Simulation summary

Formula  Symmetry  Case  Functional  Remark  Result
TaB2 (10-11)/Te (10-10) interface  -  -  r²SCAN+rVV10  -  minimum distance across the interface d_min 2.25 Å; potential step due to the interface dipole 0.184 eV
Co2 Np1 Si2  #139  -  LDA  not the ground state; doubtful: the run may have ended in a false, metastable or unconverged electronic or spin state  near-Fermi-level density of states (DOS, window half-width ≈ 0.2 eV) 3.082 states/eV per atom; degree of spin polarisation around EF 3.32 %; maximum local spin moment 0.116 Bohr magnetons
Cd2 Hg1 S3  #9  S-on-Hg antisite  r²SCAN+rVV10 with HSE06 band edges  further charges may be stable  (+2/+1) CTL above the VBM 0.17 eV; (+2/+1) CTL below the CBM 1.35 eV; (+1/0) CTL above the VBM 0.77 eV; (+1/0) CTL below the CBM 0.75 eV
Cu1 Pt15 Zn4  #123  -  r2SCAN  -  plasma frequency 5.56 eV; root-mean-square Fermi velocity 4.51 ×10⁵ m/s; electrical resistivity times electron MFP 8.17 ×10⁻¹⁶ Ω m²; ħω_p,min 5.35 eV; largest principal plasma frequency 5.67 eV; resistivity–mean free path product along the best axis 7.72 ×10⁻¹⁶ Ω m²